DFT-r2SCAN run on Cu2HgSiSeS3 in Cm finished: Se 4p-band center vs. VBM (occupied states) = -3.60 eV, occupation n_3p per S atom = 4.8, S 3p-band center vs. VBM (occupied states) = -4.20 eV
r2SCAN+rVV10 run on PdSnS4 in P2/m finished: S 3p-band center vs. VBM (occupied states) = -2.56 eV
r2SCAN+rVV10 run on Na3CaEu2BiSb2 in Amm2 finished: Bi 6p-band center vs. VBM (occupied states) = -2.11 eV, occupation n_5s per Sb atom = 1.6, Sb 5s-band center vs. VBM (occupied states) = -9.07 eV, occupation n_5p per Sb atom = 4.4, Sb 5p-band center vs. VBM (occupied states) = -2.18 eV
r2SCAN+rVV10 run on Ba2NiNpS5 in Cmc21 finished: Np 5f-band center vs. VBM (occupied states) = -1.04 eV, occupation n_3p per S atom = 4.9, S 3p-band center vs. VBM (occupied states) = -2.39 eV